Computed values

PtS2 monolayer in contact with Nb (110) by r²SCAN+rVV10 with HSE06 band edges (remark: the sheet didn't stay whole; this method failed a lab check: a barrier's change between two contacts, against spectra) → electron barrier height 1.99 eV, hole barrier height 0.661 eV
a-AlSiON (18.8 at.% Al, 18.8 at.% Si, 56.2 at.% O and 6.2 at.% N) by r²SCAN+rVV10 (remark: a learned potential made the glass) → mass density 2.75 g/cm^3
TaRu2Pd (P4/mmm, No. 123) by r2SCAN → volume-specific absorption cross-section σ_abs/V of a small sphere in H₂O (400–700 nm) 7.4 μm²/μm³, volume-specific absorption cross-section σ_abs/V of a small sphere in H₂O (700–1350 nm) 4.0 μm²/μm³
SnF3 (111) on Ba3Nb2O8 (0001) by r²SCAN+rVV10 → W_sep 1.30 J m⁻², shortest interatomic distance across the interface 2.14 Å, interface dipole Δ 2.73 eV